First-principles data

In2SbP in P-4m2 | PET-OMAD-S (machine-learned potential) | unit cell volume: 118.9 Å³ | number of formula units Z: 1
CuAg4In3 in P-6m2 | DFT-PBEsol | volume of the unit cell (Z = 1): 151.7 Å³
Y3CBi in P4/mbm | DFT (r2SCAN) | cell volume V: 237.4 Å³ | number of formula units Z: 2
ε-FeSi in P213 | PET-OMAD-S (machine-learned potential) | volume of the conventional unit cell (Z = 4): 85.31 Å³
Pt2PdSn6 in P-3m1 | DFT-PBEsol | unit cell volume: 201.1 Å³ | number of formula units Z: 1 | volume per atom: 22.35 Å³
A15 Nb3Pt | PET-OMat-S (machine-learned potential) | unit-cell volume: 140.6 Å³ | number of formula units Z: 2 | volume per atom: 17.57 Å³
Sr2Au2Ge3 in Cmcm | DFT (r2SCAN) | unit cell volume: 644.3 Å³ | number of formula units Z: 4 | volume per atom: 23.01 Å³
WMoP2Br2 in P-6m2 | PBE+D3(BJ) | volume of the conventional unit cell (6 atoms): 105.7 Å³
W5TiNi2 in P-4m2 | r²SCAN+rVV10 | unit cell volume: 115.8 Å³ | number of formula units Z: 1
Ca6YPt3 in P6_3mc | DFT-PBE | cell volume V (20 atoms): 579.6 Å³
CaRhN in P4/mmm | DFT (r2SCAN) | cell volume: 48.24 Å³ | number of atoms in the cell: 3
Cs3Pd2Ge2Br in Cmcm | r²SCAN+rVV10 | unit cell volume: 1164 Å³ | number of atoms in the cell: 32
tantalum (Ta) in Fd-3m | DFT (r2SCAN) | cell volume: 447.1 Å³ | number of atoms in the cell: 24
ordered Ta0.5Nb0.5Pd2 in Cmmm | DFT (r2SCAN) | cell volume: 190.1 Å³ | number of atoms in the cell: 12
CuPt-ordered Ga2SbAs in R3m | PET-MAD-S 1.6 (machine-learned potential) | volume of the unit cell (hexagonal axes): 310.0 Å³ | number of formula units Z: 3
calcium pyrotantalate (Ca2Ta2O7) in Imma | DFT (r2SCAN) | unit cell volume: 570.2 Å³ | number of formula units Z: 4